DFT results

C6H6AgNO2 (P2_1/c) by hybrid DFT (HSE06) -> calculated energy band gap 4.42 eV
TaW2B6 (R-3m), -0.5% uniaxial strain along [11-20] by PET-OMAD-S (machine-learned potential) -> mean atomic volume 8.8 Å³/atom